Calculated properties

ZnHf5Sb3 (space group No. 193) by r²SCAN -> unscreened plasma energy of free electrons 2.79 eV, least unscreened plasma energy over polarisations 2.65 eV, lowest plasmon 18.48 eV, sunlight absorbed by an opaque piece 44 %, daylight through a 10 nm film 24 %, width of hyperbolic range 0.00 eV
Fe5Hf (space group No. 216) by LDA -> lowest optical phonon at the zone centre (negative if imaginary) 161.5 cm⁻¹
Sc3Ru2Cu (space group P4/mmm) by r²SCAN -> unscreened plasma energy of free electrons 4.87 eV, least unscreened plasma energy over polarisations 4.58 eV, lowest plasmon 11.61 eV, sunlight absorbed by an opaque piece 43 %, daylight through a 10 nm film 28 %, width of hyperbolic range 0.00 eV
InRuO4 (space group P21/c), In migration by the vacancy mechanism, charge: 3, path: the easiest by HSE06 on a learned potential's paths -> migration barrier 1.76 eV
chalcopyrite-type BeSiP2 by r²SCAN (remark: signs depend on the cell's orientation) -> second-harmonic coefficient (d14) 20.1 pm/V
NiSc5Te2 (space group No. 55) by r²SCAN -> electrons per atom (filled shells, Te 5p) 4.6, band centre from the Fermi level (filled shells, Te 5p) -4.87 eV
Y2PtGe2 (space group C2/m) by r²SCAN -> net spin moment (with spin-orbit coupling) 0.29 μB per formula unit
EuI3O9 (space group No. 14) by r²SCAN -> magnetisation 0.35 T
Al2GeO4F2 (space group Pnma), (100) surface, ending in 2 O over O by r²SCAN -> filled surface states above valence top 1.53 eV, empty surface states below conduction bottom 0.36 eV, tensile surface stress averaged over directions 0.1 N/m
chalcopyrite SnZnP2 (space group No. 122) by r²SCAN -> shear modulus 43.7 GPa, Young's modulus 109 GPa, Poisson ratio 0.25, density 4.52 g/cm³, hydrostatic bulk modulus 73.6 GPa, universal anisotropy index 0.55; vs lab value: density 4.53 g/cm³ (chalcopyrite, from lattice constants), bulk modulus 69.4 GPa (chalcopyrite, 298 K)
ordered Nb3In0.25Al0.75 (space group No. 47) by r²SCAN -> interband ε2 (3 eV) 21, interband ε2 (5 eV) 11
Mg(0001) [P6_3/mmc]/4H SiC(0001)A stack by r²SCAN+rVV10 (remark: this method failed a lab check: work of separation) -> work of separation 2.65 J/m²